Simulation summary

Q: What does the study of adsorption in HSE06+D4 (starting from r2SCAN+rVV10's structures) give for the (001) surface plane of Ag4TeSe5 (I4/m)?
A: The adsorption energy of CO by HSE06+D4 is -0.27 eV.